Simulation summary

Compound; Space group; Theory; Remark; Result
AgPbSn; Fmmm, #69; LDA; -; "volume of the unit cell 569.2 Å³; number of atoms in the cell 24"
Al2PAs; P-4m2, #115; GFN1-xTB (tight binding); -; "cell volume 85.78 Å³; number of atoms in the cell 4; volume per atom 21.44 Å³"
Li6CdSe4; P-42m, #111; HSEsol; -; volume of the unit cell (11 atoms) 214.4 Å³
RhPaTe2; P21/m, #11; r2SCAN+rVV10; -; "cell volume V 232.2 Å³; number of atoms in the cell 8; volume per atom 29.02 Å³"
AcTe3S; P4/nmm, #129; LDA; -; volume of the conventional unit cell (10 atoms) 295.0 Å³
ZnFe2O4; R3m; PBE; -; "unit cell volume (hexagonal axes) 455.7 Å³; number of formula units Z 6; volume per atom 10.85 Å³"
VFe3Mn2Ge2N2; Fmm2, #42; PBEsol; doubtful; unit cell volume (40 atoms) 423.2 Å³
Bi2S11; P-1, #2; r²SCAN; -; "unit cell volume 715.3 Å³; number of formula units Z 2"
Pt2GeSi; P4/mmm, #123; r²SCAN; -; "unit-cell volume 62.20 Å³; number of atoms in the cell 4"
Ta3Ni11Te2; I4/mmm, #139; r²SCAN; -; unit-cell volume (32 atoms) 457.9 Å³
TiS2; P-3m1; optB88-vdW; -; "conventional cell volume 57.81 Å³; number of formula units Z 1"
Ba2CdGeO5; Pmm2, #25; r²SCAN; -; unit cell volume (Z = 1) 151.8 Å³
PbSbTe3; P21/m, #11; rVV10; -; cell volume V (Z = 2) 346.8 Å³
Cs2BaPbCl6; P21/c, #14; r2SCAN+rVV10; -; "volume of the unit cell 731.8 Å³; number of atoms in the cell 20"
EuCo2As2; I4/mmm, #139; PBE; -; "cell volume V 169.3 Å³; number of atoms in the cell 10; volume per atom 16.93 Å³"
diamond-cubic Ge; Fd-3m; PBEsol; -; unit cell volume (8 atoms) 183.9 Å³
IrPSe; P213, #198; HSEsol+SOC; -; "cell volume 191.5 Å³; number of formula units Z 4; volume per atom 15.96 Å³"
AgTaO3; R-3c, #167; PBEsol; -; "cell volume V (hexagonal axes) 359.1 Å³; number of formula units Z 6; volume per atom 11.97 Å³"
Ti3VC4; Pm-3m, #221; r²SCAN; -; "unit cell volume 78.32 Å³; number of atoms in the cell 8; volume per atom 9.790 Å³"
Al2GaB2P5; Cm, #8; HISS; -; "volume of the unit cell 326.9 Å³; number of atoms in the cell 20; volume per atom 16.34 Å³"
Sb4P3Cl3; Cm, #8; MACE-MPA-0 (machine-learned potential); -; "cell volume V (Z = 2) 639.8 Å³; volume per atom 31.99 Å³"
Cs2AuOF; Cmcm, #63; HSE06; -; cell volume V (20 atoms) 701.6 Å³
In2Ga2AlP5; R3m, #160; GFN1-xTB (tight binding); -; "unit-cell volume (hexagonal axes) 705.2 Å³; number of atoms in the cell 30"
GeYSbS4; I-4m2, #119; PBE; -; "unit cell volume 332.7 Å³; number of atoms in the cell 14"
Kr; P63/mmc, #194; r2SCAN+D4; -; cell volume (2 atoms) 93.99 Å³
TaRhCu3Ni; R3m, #160; rMS-RPBEl; -; unit-cell volume (hexagonal axes, Z = 3) 223.2 Å³
Mg4Pt3Al; P4/mmm, #123; r²SCAN; -; volume of the conventional unit cell (Z = 1) 128.6 Å³
In3GaSe3S; P1, #1; r2SCAN+D3(BJ); -; "unit cell volume 219.6 Å³; number of formula units Z 1"
BaMoWO6; P312, #149; SevenNet-l3i5 (machine-learned potential); -; "volume of the unit cell (Z = 1) 146.1 Å³; volume per atom 16.23 Å³"
CuHg2GaTe2SeS; P1, #1; PET-OMat-S (machine-learned potential); -; "cell volume V 226.1 Å³; number of formula units Z 1"
D022 VAl3; -; HSE06+D3; -; unit cell volume (8 atoms) 109.4 Å³
MgMnP2O7; C2, #5; r2SCAN+U; -; "cell volume V 242.4 Å³; number of atoms in the cell 22; volume per atom 11.02 Å³"